Simulation summary

VCu3P2 (space group P21/m) was studied in r2SCAN+rVV10, where its total magnetic moment per formula unit equals 2.11 μB.